* U3Ru2RhSn3 (space group P-6): PBEsol cell volume V (Z = 1) 180.1 Å³, volume per atom 20.01 Å³
* In4AlGa3P4As4 (space group P1): PET-OMat-S (machine-learned potential) cell volume V 399.7 Å³, number of atoms in the cell 16
* α2-Ti3Al: EAM (force field) cell volume V (Z = 2) 142.4 Å³, volume per atom 17.80 Å³
* TaW (space group Pm-3m): PBEsol cell volume V 33.02 Å³, number of formula units Z 1
* CsLi2Br3 (space group P-4m2): SevenNet-0 (machine-learned potential) cell volume V (Z = 1) 188.6 Å³
* WRePt (space group P-6m2): PBEsol cell volume V (6 atoms) 90.06 Å³
* LiTlSrCl4 (space group P21/m): r²SCAN+rVV10 cell volume V (14 atoms) 369.5 Å³, volume per atom 26.39 Å³
* CuIn2 (space group Fm-3m): r²SCAN cell volume V (Z = 4) 250.0 Å³
* HgAlF4 (space group P-1): r²SCAN+D4 cell volume V (12 atoms) 172.8 Å³
* La2Pd6Zn (space group P-3m1): r²SCAN cell volume V 170.2 Å³, number of atoms in the cell 9
* WSeS (space group Pnma): r²SCAN+rVV10 cell volume V (12 atoms) 234.5 Å³, volume per atom 19.54 Å³
* BaPbZr2O6 (space group Cm): PBEsol cell volume V (20 atoms) 291.0 Å³, volume per atom 14.55 Å³
* stishovite (SiO2): PET-MAD-S 1.6 (machine-learned potential) cell volume V (Z = 2) 46.75 Å³, volume per atom 7.792 Å³
* PbP (space group P-3m1): r²SCAN+D3(BJ) cell volume V (4 atoms) 95.23 Å³
* TiCo3 (space group I4/mmm): EAM (force field) cell volume V (8 atoms) 101.0 Å³
* PbSi7C2 (space group Imm2): rMS-RPBEl cell volume V (20 atoms) 317.2 Å³, volume per atom 15.86 Å³